Computed values

According to PBEsol, TaW3MoN5 (P3m1, No. 156) has a N(E) within ~0.4 eV of E_F of 0.446 states/eV per atom.

At the r2SCAN level, C15 TaCr2 shows a Fermi-level DOS including spin-orbit effects of 0.85 per eV per atom and a spin-orbit-corrected cohesive energy E_coh of 4.78 eV/atom.

At the r2SCAN level, CaLaIn2 (P4/mmm, No. 123) shows a 400–700 nm absorption cross section per volume of a sphere in water in the small-particle limit of 20 μm²/μm³ and a 700–1350 nm absorption cross section per volume of a sphere in water in the small-particle limit of 5.1 μm²/μm³.

According to r2SCAN+rVV10, K2AgIrCl6 (R-3) has a ΔH_f of -1.37 eV/atom.

According to r2SCAN, Ni3Rh (I4/mmm) has a shortest Ni–Ni distance of 2.53 Å and a nearest-neighbour bond length d(Ni–Rh) of 2.53 Å.

At the r2SCAN level, Zr2TiNi4Sb4 (Pm, No. 6) shows a plasma frequency ω_p of 1.49 eV, a root-mean-square Fermi velocity of 2.04 ×10⁵ m/s, a product of electrical resistivity ρ and carrier mean free path λ of 48.3 ×10⁻¹⁶ Ω m², a lowest plasma frequency ω_p of 0.68 eV, a highest plasma frequency ω_p in any direction of 2.30 eV and a ρ × λ (best axis) of 21.1 ×10⁻¹⁶ Ω m².

At the r2SCAN level, Sr4Ru3O10 (I4/mmm) shows a plasma frequency ω_p of 2.92 eV, a root-mean-square Fermi velocity of 4.91 ×10⁵ m/s, a product of electrical resistivity ρ and carrier mean free path λ of 29.0 ×10⁻¹⁶ Ω m², a lowest plasma frequency ω_p of 0.43 eV, a highest plasma frequency ω_p in any direction of 3.56 eV and a ρ × λ (best axis) of 19.5 ×10⁻¹⁶ Ω m².

According to r2SCAN, Mg2RhAl3 (R-3m) has an elastic tensor component C11 of 179 GPa, an elastic tensor component C12 of 52.9 GPa, an elastic tensor component C13 of 54.5 GPa, an elastic tensor component C33 of 235 GPa, an elastic tensor component C44 of 72.9 GPa and an elastic tensor component C14 of 17.4 GPa.

According to PBEsol, v_Ru^0 (site 1 of 5) in Ru5Pt7 (Cm, No. 8) (36-atom supercell, Pt-rich conditions) has a ΔE_f of 1.17 eV.

According to r2SCAN, Au2PdSn (F-43m, No. 216) has a volume of 18.0 Å3/atom.

According to HSE06, orthorhombic CaZrO3 (Pnma) (at 8 GPa) has a maximum distance from O to its first-shell neighbors of 2.401 Å and a relative volume change of -4.360 %.

According to PBEsol, Cs2PbCl2At2 (I4/mmm, No. 139) (P = 1.5 GPa) has a lowest optical phonon frequency at Γ (imaginary shown as negative) of 20.30 cm^-1, an ε_∞ (isotropic average) of 4.473 and a static refractive index n(0) averaged over directions of 2.115.

According to HSE06 + SOC, InP/AlAs0.1875P0.125Sb0.6875 on InP(001) has a conduction band offset (second layer relative to the first layer) of 0.611 eV, a valence band offset (first layer relative to the second layer) of -0.626 eV, a calculated E_g(first layer) of 1.38 eV and a calculated E_g(second layer) of 1.37 eV.

At the HISS+SOC level, GaAsS4 (I-4, No. 82) shows a B_0 of 23 GPa.

According to r2SCAN, amorphous Fe78P13Nb9 (remark: a learned potential made the glass; some cells are partly ordered) has a phonon heat capacity C_v(500 K) in the harmonic approximation of 0.431 J g⁻¹ K⁻¹ and a phonon heat capacity C_v(600 K) in the harmonic approximation of 0.435 J g⁻¹ K⁻¹.

According to PBEsol+DMFT at 600 K, K2NiF4-type Sr2RuO4 has a relative DMFT spectral weight of the magnetic ions at the poorer gap edge (taken as 0 for no gap or a gap set by a wide band) of 0.00 %.

At the PBEsol level, Cs_Rb (site 1 of 2) in Rb3InI4 (Cmmm, No. 65) (1/12 substitution) shows a calculated largest E_g near the Fermi energy of 2.776 eV and a calculated electronic gap between occupied and empty levels of 2.776 eV.

According to r2SCAN, Y2NiPtC (P4/mmm, No. 123) has a volume of 17.7 Å3/atom.

According to HSE06, K3La2ScSe6 (C2/m, No. 12) has a calculated band-gap energy of 2.76 eV.

At the r2SCAN level, ScRuGa (P-62m, No. 189) shows a dip position in the reflection spectrum of 490 nm and a dip reflectivity R_dip of 49 %.

According to MS2, the (001) surface plane of B-Ta2O5 (8.0-Å-thick slab) has a conduction band minimum below the vacuum level of 5.28 eV. In experiments on Ta2O5 (phase not stated), the surface electron affinity is 3.2 eV.

According to r2SCAN+U shifted to the HSE06 gap, WP4O12 (C2/c) has a calculated absorption onset energy minus bandgap of 1.00 eV, a photon energy at which the direct absorption coefficient reaches 10 μm⁻¹ of 4.62 eV, an α_dir(589 nm) of 0.068 per μm and an ideal solar conversion efficiency of a 0.5 micron thick PV cell without phonon-assisted absorption of 2.5 %.

At the PBEsol level, NiAlGe (F-43m, No. 216) shows a lowest optical phonon frequency at Γ (imaginary shown as negative) of 212.2 cm^-1.

At the r2SCAN level, Rh3SnB (I4/mcm, No. 140) shows a 4d-projected local density of states at the Fermi level per eV per rhodium atom of 0.39, a 5s-projected local density of states at the Fermi level per eV per tin atom of 0.020, a 5p-projected local density of states at the Fermi level per eV per tin atom of 0.067 and a 2p-projected local density of states at the Fermi level per eV per boron atom of 0.047.

At the r2SCAN+rVV10 level, LiMnUSe4 (Imma, No. 74) shows a volume of 24.4 Å3/atom.

According to HSE06, ZnMnSeS (R3m, No. 160) has a calculated band-gap energy of 2.96 eV.

According to r2SCAN, fergusonite HoNbO4 (T/K = 300) has a cubic anharmonicity of the forces at classical thermal amplitudes as a percentage of the harmonic term of 14, a percentage of the inverse lifetime of heat-carrying phonons due to four-phonon collisions of 8 and a percentage contribution of tunneling to thermal conductivity of 8.

At the r2SCAN level, Rb2Al(IO3)6 (R-3, No. 148) shows a Fermi-level DOS including spin-orbit effects of 0.30 per eV per atom.

At the r2SCAN+rVV10 level, La5PtTe2 (Pbam, No. 55) shows a mean Bader effective charge Q_B of La of 1.09 e, a mean Bader effective charge Q_B of Pt of -2.34 e and a mean Bader effective charge Q_B of Te of -1.56 e.

At the PBEsol level, Cr7Pb (I4/mmm, No. 139) (remark: doubtful) shows a volume of 12.9 Å3/atom.

According to r2SCAN, PtSi3P2 (P1, No. 1) has a density of 5.51 g/cm3, an energy relative to the most stable decomposition products of -61 meV atom⁻¹ and an E_coh of 4.87 eV/atom.

At the r2SCAN level, Mo5Si3C Nowotny phase shows a volume of 13.3 Å3/atom.